Simulation summary

At the r2SCAN+rVV10 level, MoSiN3H (R3m) shows a volume of 10 Å³ per atom. At the r2SCAN+rVV10 level, CaLaCo (C2/m) shows a net moment of 0.0 μB per atom. At the PBEsol+DMFT level, SrMoS3 (Pm-3m) (at 6 GPa) shows a largest lasting moment of a d shell in the paramagnet of 0.359 μB, a largest instantaneous moment of a d shell of 1.807 μB and a mass enhancement of the quasiparticles of 1.228. At the r2SCAN+rVV10 level, Pm-3m LaB6(111) on Cmc21 Al4CO4(110) (remark: this method failed a lab check: work of separation) shows a work of separation of 0.812 J/m². According to r2SCAN, NiFeAs (No. 6) has a volume of 13 Å³ per atom. At the r2SCAN level, PtLa2BaO5 (No. 127) shows an energy of formation of -2.9 eV per atom. According to HSE12s, AuTi3 (No. 123) has a theoretical band gap of 0.0 eV. Experiment gives AuTi3 (A15, Pm-3n) a band gap of 0 eV (a metal, no gap). At the r2SCAN level, KLa8AlTi3Ta8O40 (P-1) shows a volume of 15 Å³ per atom. According to r2SCAN+U, Np3BaK4O12 (No. 229) has an energy above hull of 41 meV/atom and a density of 5.91 g/cm³. According to r2SCAN, La2Pd6Cu (C2/m) has a colour CIELAB (L*) of 76, a colour CIELAB (a*) of 0.00, a colour CIELAB (b*) of 2 and a colour CIELAB (C*) of 2. At the r2SCAN level, Al3MnLa (No. 221) shows a bulk modulus of 91 GPa. At the r2SCAN level, Ti2Tb2O5S2 (No. 139) (for T = 600 K) shows a median speed (heat carriers along the worst direction) of 2.9 km/s and a median lifetime (heat carriers along the worst direction) of 20 ps.